[PET-MAD-S 1.6 (machine-learned potential)] MgY2ScC (P4/mmm): lowest q = 0 optical phonon frequency ν_opt (minus sign if imaginary) = 130.6 cm⁻¹
[HSE06 hybrid DFT] InAl3P2Sb2 (Cm), -2% equibiaxial strain in (001): lowest q = 0 optical phonon frequency ν_opt (minus sign if imaginary) = 51.84 cm⁻¹
[DFT (PBEsol)] MgYSc2O (P4/mmm): lowest q = 0 optical phonon frequency ν_opt (minus sign if imaginary) = 155.2 cm⁻¹, phonon-limited basal-plane resistivity at 300 K = 33.60 μΩ cm, phonon-limited resistivity along the c axis at 300 K = 32.27 μΩ cm, EPC constant λ = 0.259, electron mean free path (EMFP) at 300 K = 6.620 nm
[r2SCAN meta-GGA] SrMgGa3 (I-4m2), at the lattice parameters of SrMgAl3: lowest q = 0 optical phonon frequency ν_opt (minus sign if imaginary) = 85.21 cm⁻¹
[DFT (PBEsol)] SrSnF6 (P312): lowest q = 0 optical phonon frequency ν_opt (minus sign if imaginary) = 60.61 cm⁻¹, average high-frequency dielectric constant = 2.062, long-wavelength index of refraction (isotropic average) = 1.436, signed birefringence (n_ε − n_ω) = 0.023
[r2SCAN meta-GGA] Hf2Ge (I4/mcm), (001) biaxial strain, ε_∥ = -3%, ε_⊥ = 0: lowest q = 0 optical phonon frequency ν_opt (minus sign if imaginary) = 102.2 cm⁻¹
[DFT (PBEsol)] LiAuAs2 (C2/m): lowest q = 0 optical phonon frequency ν_opt (minus sign if imaginary) = 61.83 cm⁻¹
[EAM (force field)] Ta6Ni7 (R-3m): lowest q = 0 optical phonon frequency ν_opt (minus sign if imaginary) = 51.72 cm⁻¹
[PET-OMat-S (machine-learned potential)] CePtZn2 (Cmcm): lowest q = 0 optical phonon frequency ν_opt (minus sign if imaginary) = 66.92 cm⁻¹
[r²SCAN+D3(BJ)] AsSeBr (P2_1/m), at the lattice parameters of AsSeCl: lowest q = 0 optical phonon frequency ν_opt (minus sign if imaginary) = 67.32 cm⁻¹
[PET-MAD-S 1.6 (machine-learned potential)] Hf3NbCN3 (Immm): lowest q = 0 optical phonon frequency ν_opt (minus sign if imaginary) = 121.4 cm⁻¹
[DFT (PBEsol)] Pt8Ag (I4/mmm): lowest q = 0 optical phonon frequency ν_opt (minus sign if imaginary) = 98.43 cm⁻¹
[MACE-MPA-0+D3(BJ) (machine-learned potential)] TlAlPAs (R3m): lowest q = 0 optical phonon frequency ν_opt (minus sign if imaginary) = 24.36 cm⁻¹
[PET-OMat-S+D3(BJ) (machine-learned potential)] InGa5P6 (P3m1): lowest q = 0 optical phonon frequency ν_opt (minus sign if imaginary) = 40.57 cm⁻¹, κ_l,avg (300 K) = 40.49 W/(m K), phonon thermal conductivity perpendicular to the c-axis at 300 K = 47.51 W/(m K), phonon thermal conductivity along the c-axis at 300 K = 26.46 W/(m K), orientation-averaged phonon thermal conductivity at 300 K for isotopically pure material = 42.99 W/(m K)
[DFT (PBEsol)] AlBN2 (P-4m2), at 7.5 GPa: lowest q = 0 optical phonon frequency ν_opt (minus sign if imaginary) = 226.4 cm⁻¹, κ_l,avg (300 K) = 152.7 W/(m K), phonon thermal conductivity perpendicular to the c-axis at 300 K = 177.4 W/(m K), orientation-averaged phonon thermal conductivity at 300 K for isotopically pure material = 156.8 W/(m K)
[r2SCAN meta-GGA] Ga5P2Sb3 (R3m): lowest q = 0 optical phonon frequency ν_opt (minus sign if imaginary) = 38.13 cm⁻¹, κ_l,avg (300 K) = 17.84 W/(m K), phonon thermal conductivity perpendicular to the c-axis at 300 K = 19.92 W/(m K), orientation-averaged phonon thermal conductivity at 300 K for isotopically pure material = 18.23 W/(m K)
[CHGNet 0.3.0 (machine-learned potential)] A15 V3Sn (Pm-3n), +1% biaxial strain in the (001) plane: lowest q = 0 optical phonon frequency ν_opt (minus sign if imaginary) = 78.12 cm⁻¹
[r2SCAN meta-GGA] MgCuO2 (Cmme), -1.5% uniaxial strain along [010]: lowest q = 0 optical phonon frequency ν_opt (minus sign if imaginary) = 143.0 cm⁻¹
[DFT (PBEsol)] Zr2TiAu (P4/mmm), -1.6% equibiaxial strain in (100): lowest q = 0 optical phonon frequency ν_opt (minus sign if imaginary) = 92.51 cm⁻¹
[DFT (PBEsol)] Sc3Cu2Sn3 (P-62m): lowest q = 0 optical phonon frequency ν_opt (minus sign if imaginary) = 73.80 cm⁻¹
[PET-OMAD-S (machine-learned potential)] In2AlP2As (P-3m1): lowest q = 0 optical phonon frequency ν_opt (minus sign if imaginary) = 80.07 cm⁻¹
[DFT (PBEsol)] MgLu2GeO6 (R3), -2.4% equibiaxial strain in (0001): lowest q = 0 optical phonon frequency ν_opt (minus sign if imaginary) = 128.7 cm⁻¹, average high-frequency dielectric constant = 4.144, long-wavelength index of refraction (isotropic average) = 2.036, signed birefringence (n_ε − n_ω) = -0.028
[PET-OMat-S (machine-learned potential)] Si3Ge2Sn (Imm2): lowest q = 0 optical phonon frequency ν_opt (minus sign if imaginary) = 72.04 cm⁻¹
[Tersoff (force field)] ordered Si0.25Ge0.75 (R3m), -3% equibiaxial strain in (0001): lowest q = 0 optical phonon frequency ν_opt (minus sign if imaginary) = 84.07 cm⁻¹
[DFT-LDA] Na2HCl (P4/mmm): lowest q = 0 optical phonon frequency ν_opt (minus sign if imaginary) = -57.75 cm⁻¹
[MACE-MPA-0 (machine-learned potential)] AuPbBi (Fddd): lowest q = 0 optical phonon frequency ν_opt (minus sign if imaginary) = 20.08 cm⁻¹
[DFT (PBEsol)] Sn4Se3Te (R-3m): lowest q = 0 optical phonon frequency ν_opt (minus sign if imaginary) = 32.32 cm⁻¹
[DFT (PBEsol)] Li2GaBS4 (I-4): lowest q = 0 optical phonon frequency ν_opt (minus sign if imaginary) = 124.2 cm⁻¹, average high-frequency dielectric constant = 5.313, long-wavelength index of refraction (isotropic average) = 2.305, signed birefringence (n_ε − n_ω) = 0.059
[PET-OMat-S (machine-learned potential)] Sc2GeTe (R3m): lowest q = 0 optical phonon frequency ν_opt (minus sign if imaginary) = 105.0 cm⁻¹
[r2SCAN meta-GGA] delafossite silver aluminium oxide (R-3m), sheared by +1.5% between the [0001] and [11-20] axes: lowest q = 0 optical phonon frequency ν_opt (minus sign if imaginary) = 95.48 cm⁻¹, average high-frequency dielectric constant = 5.311, long-wavelength index of refraction (isotropic average) = 2.305
[PET-OMat-S (machine-learned potential)] Ru2Ag (P-6m2): lowest q = 0 optical phonon frequency ν_opt (minus sign if imaginary) = 46.42 cm⁻¹
[DFT (PBEsol)] HfO2 (Pca21), at 5 GPa: lowest q = 0 optical phonon frequency ν_opt (minus sign if imaginary) = 129.3 cm⁻¹, κ_l,avg (300 K) = 14.86 W/(m K), orientation-averaged phonon thermal conductivity at 300 K for isotopically pure material = 14.92 W/(m K) [expt.: HfO2 (phase not stated) at ambient pressure: thermal conductivity 1.14 W/(m K) (298 to 698 K)]